Calculated properties

Compound	Symmetry	System	Theory	Remark	Result
Hf4AlC3	P63/mmc, #194	-	PBEsol	-	density of states within about 0.4 eV of the Fermi energy 0.220 states/eV per atom
Mn5Si3-type Y5Si3	-	at 600 K	r2SCAN	-	median phonon mean free path for heat conduction 24 nm; v_median of heat-carrying phonons 3.4 km/s; median phonon scattering time for heat-carrying modes 6.2 ps
HfGeTe	P4/nmm, #129	-	HSE06	-	lowest optical phonon frequency at Γ (imaginary shown as negative) 63.22 cm⁻¹
HfTi2S6	P-31m, #162	-	r2SCAN+rVV10	-	calculated band-gap energy 0.5 eV
RuNiMgGa	F-43m	-	PET-OMat-S (machine-learned potential)	-	formation energy per atom -0.2 eV/atom
RbLiSnCl4	P21/m, #11	-	r2SCAN+rVV10	-	hole mass along an axis tilted 6° from [101] 1.6 m_0; hole mass along the b-axis 3.8 m_0; hole mass along an axis tilted 13° from [10−1] 7.6 m_0
Bi4O3(BO3)2	P21/c, #14	-	r2SCAN	without LO-TO splitting	highest phonon wavenumber at q = 0 (without LO–TO splitting) 1326 cm⁻¹
Gd2SiI2	P-3m1, #164	-	r2SCAN+rVV10	-	calculated Eg (1L) 0.32 eV; calculated Eg (monolayer, with SOC) 0.27 eV
Sr3Pt8Ga	R3m, #160	-	r2SCAN	-	free-carrier plasma frequency 3.59 eV; Fermi-surface rms average of vF 5.22 ×10⁵ m/s; product of electrical resistivity ρ and carrier mean free path λ 21.0 ×10⁻¹⁶ Ω m²; lowest free-carrier plasma energy 3.37 eV; ωp,max 3.69 eV; ρλ along the most favorable axis 19.4 ×10⁻¹⁶ Ω m²
LaPtSbO6	P312, #149	-	r2SCAN shifted to the HSE06 gap	-	static refractive index n(0) 2.06; optical dielectric constant 4.26; RI at 589 nm 2.11; Δn (long-wavelength limit) 0.092; birefringence (λ = 589 nm) 0.103; Abbe number 30
CaCu4Zn2	I4/mmm	-	PBEsol	-	C33 186.5 GPa; C44 29.28 GPa; ν_VRH 0.336; polycrystalline longitudinal sound velocity 4.578 km/s; aggregate shear-wave velocity VS 2.275 km/s; Debye temperature from elastic constants 312.9 K
Au2AgGa	P4/mmm, #123	-	r2SCAN	-	average volume per atom 17 Å³ per atom
Fm-3m NiSi2(110) on P2/c InNbO4(110)	-	-	r2SCAN+rVV10	-	shortest nearest-neighbour distance across the interface 1.71 Å; interface dipole -0.11 eV
MgHg(SO4)2	C2/m, #12	-	r2SCAN	-	Mg-site Vzz -0.77 ×10²¹ V/m²; Mg quadrupolar asymmetry parameter ηQ 0.48; abs(CQ) for Mg 3.70 MHz; Mg NQR frequency ν_NQR (highest line) 1.06 MHz; S-site Vzz 1.77 ×10²¹ V/m²
Pb3Sn2MgS6	C2/m, #12	-	PET-OMAD-S (machine-learned potential)	without LO-TO splitting	highest phonon wavenumber at q = 0 (without LO–TO splitting) 258 cm⁻¹
CaZnAs	C2/m	electrons	r2SCAN + SOC	The undoped crystal's own electrons and holes change the coefficient by 10 μV/K or more up to 10¹⁸ per cm³ at 600 K and up to 10¹⁹ at 900 K, and the second set's often at heavier doping and lower temperature too. Those values hang on the gap, and on giving electrons and holes the same relaxation time. r2SCAN usually makes a gap too narrow. HSE06 gives these bands a gap of 0.77 eV	maximum power factor per unit relaxation time (PF/τ) at 300 K 16 ×10¹⁰ W/(m K² s); maximum power factor per unit relaxation time (PF/τ) at 600 K 45 ×10¹⁰ W/(m K² s); maximum power factor per unit relaxation time (PF/τ) at 900 K 76 ×10¹⁰ W/(m K² s)
BaSbAs	Amm2	-	PET-MAD-S 1.6 (machine-learned potential)	-	Hill shear modulus 21.46 GPa; aggregate Young's modulus Y (VRH) 53.85 GPa; ν_VRH 0.254; polycrystalline longitudinal sound velocity 3.387 km/s; aggregate shear-wave velocity VS 1.944 km/s; Debye temperature from elastic constants 201.3 K
K2PaTaO6	P4mm	-	r2SCAN	-	tantalum 5d occupation number per atom 2.4; tantalum 5d band centre (filled states only, valence band top at zero) -3.22 eV; oxygen 2p occupation number per atom 4.8; oxygen 2p band centre (filled states only, valence band top at zero) -1.96 eV
Sc12MgAl3	P4/mmm	-	r2SCAN	-	Sc 3d projected DOS at the Fermi level (states/eV per Sc atom) 0.95; Al 3p projected DOS at the Fermi level (states/eV per Al atom) 0.18
CsNpS2	P63/mmc, #194	-	r2SCAN+rVV10	-	net magnetic moment μ 1.0 μB/atom
Sc(TeO3)F	Pnna, #52	O monovacancy, site 8e at 0.06 0.55 0.59, in the growth that favours it most	r2SCAN with HSE06 band edges	-	formation energy for EF in the middle of the band gap 2.46 eV
MnCu4Sn	F-43m, #216	-	r2SCAN	-	pressure derivative of the highest mode frequency 5.5 cm-1/GPa; γi of the highest-frequency mode 2.08; minimum phonon Gruneisen parameter with a low-frequency cutoff of 50 cm-1 1.1; modulus of volume elasticity 126 GPa
MgCu2-type TmPt2	-	-	r2SCANh	4f moments left out	net magnetic moment μ 0.0 μB/atom
CdHg3Te4	Amm2, #38	+1.8% shear strain between [001] and [100]	Stillinger-Weber (force field)	-	lowest optical phonon frequency at Γ (imaginary shown as negative) 39.75 cm⁻¹